Simulation summary

* melt-quenched amorphous Si0.72Ca0.17Y0.11O0.56N0.81: r²SCAN+rVV10 (remark: a learned potential made the glass) harmonic heat capacity (100 K) 0.215 J/(g K), harmonic heat capacity (150 K) 0.350 J/(g K), harmonic heat capacity (200 K) 0.465 J/(g K), harmonic heat capacity (250 K) 0.562 J/(g K), harmonic heat capacity (300 K) 0.641 J/(g K), harmonic heat capacity (400 K) 0.757 J/(g K)